First-principles data

Within PBEsol, Rb2AgMnF6 (space group Fm-3m) is found to have a conventional cell volume of 629.2 Å³ and a number of atoms in the cell of 40. CaBi2S2F4 (space group I4/mmm) was studied in r2SCAN, where its conventional cell volume (Z = 2) equals 295.9 Å³. Within r2SCAN, Ca₆Cu₂Sn₇ (space group #12) is found to have a conventional cell volume of 799.2 Å³, a number of atoms in the cell of 30 and a volume per atom of 26.64 Å³. Within PET-MAD-S 1.6 (machine-learned potential), AgBeN (space group P21/c) is found to have a conventional cell volume (Z = 4) of 138.7 Å³. Na2WO4 (space group Fd-3m) was studied in revPBE+D3, where its conventional cell volume equals 766.1 Å³ and its number of atoms in the cell equals 56. Within HSE06, LiIn(CN₂)₂ (space group #60) is found to have a conventional cell volume (Z = 4) of 383.4 Å³. PdIn₁₅Se₁₆S₈ (space group #1) was studied in r2SCAN+rVV10, where its conventional cell volume (40 atoms) equals 1286 Å³. Within r2SCAN+U, Mn₃Ti₅O₁₂ (space group #1) is found to have a conventional cell volume of 216.0 Å³, a number of atoms in the cell of 20 and a volume per atom of 10.80 Å³. Within PBE, Ti₃VB₄ (space group #6) is found to have a conventional cell volume (Z = 1) of 81.97 Å³. Within mBEEF, Rb₂TlPO₄ (space group #44) is found to have a conventional cell volume (Z = 2) of 315.7 Å³. Within r2SCAN, Au₄Si (space group #20) is found to have a conventional cell volume of 366.8 Å³, a number of formula units Z of 4 and a volume per atom of 18.34 Å³. ZrSi5N8 (space group Pm) was studied in MACE-MPA-0 (machine-learned potential), where its conventional cell volume (14 atoms) equals 162.6 Å³. Within LDA, Cs₂SrSn₂S₄ (space group #12) is found to have a conventional cell volume (18 atoms) of 538.5 Å³. CuNiFeF₆ (space group #102) was studied in r2SCAN+U, where its conventional cell volume equals 206.5 Å³ and its number of atoms in the cell equals 18. Within LAK, CoSn2 (space group Fm-3m) is found to have a conventional cell volume of 242.0 Å³ and a number of formula units Z of 4. CeFe2Si2 (space group I4/mmm) was studied in SevenNet-l3i5 (machine-learned potential), where its conventional cell volume (10 atoms) equals 153.2 Å³. Cd₂STe (space group #156) was studied in revPBE+D3, where its conventional cell volume equals 116.8 Å³, its number of formula units Z equals 1 and its volume per atom equals 29.21 Å³. AgCdF₃ (space group #161) was studied in r2SCAN, where its conventional cell volume (hexagonal axes, 30 atoms) equals 450.3 Å³. Within r2SCAN, MnGa₂S₂Se₂ (space group #1) is found to have a conventional cell volume (7 atoms) of 164.7 Å³. TiV3Co8 (space group P-4m2) was studied in r2SCAN, where its conventional cell volume equals 143.6 Å³ and its number of formula units Z equals 1. Within r2SCAN, Sc4Al8H (space group Amm2) is found to have a conventional cell volume of 435.5 Å³ and a number of formula units Z of 2. Within r2SCAN, Ba₂Sr₂Se₃Te (space group #139) is found to have a conventional cell volume of 575.1 Å³ and a number of atoms in the cell of 16. Rh₇Pt (space group #71) was studied in PET-OMat-S (machine-learned potential), where its conventional cell volume equals 227.6 Å³, its number of formula units Z equals 2 and its volume per atom equals 14.22 Å³. SiTe (silicon monotelluride) (space group #36) was studied in r2SCAN+rVV10, where its conventional cell volume (8 atoms) equals 229.9 Å³.